{"compound": "Fe2Au6Cu", "space_group": "C2/m, monoclinic", "method": "PBEsol", "volume [Å³/atom]": 15.4}
{"compound": "SrN6", "space_group": "Fddd, orthorhombic", "system": "2.5 GPa", "method": "AM05", "volume [Å³/atom]": 14.4}
{"compound": "CaLaCoGa", "space_group": "F-43m, cubic", "method": "HSE06", "remark": "not the ground state", "volume [Å³/atom]": 25.3}
{"compound": "Nb3Be2B2", "space_group": "Immm", "method": "PBEsol", "volume [Å³/atom]": 11.2}